Calculated properties

crystal; space group; system; method; zero-phonon line for electron capture in charge state 0 [eV]; relaxation energy E_rel (electron capture, initial charge 0) [eV]; average phonon energy for electron capture in charge state 0 [meV]; lower limit on the Huang–Rhys factor for electron capture by a center of charge 0; classical ΔE_b for nonradiative electron capture at charge 0 [eV]; emission peak energy for radiative electron capture in charge state 0 [eV]
Ga2TeSe2; I4_1md; nitrogen substituting for tellurium; r²SCAN+rVV10 with HSE06 band edges; 1.69; 0.37; 39; 9.5; 1.16; 1.31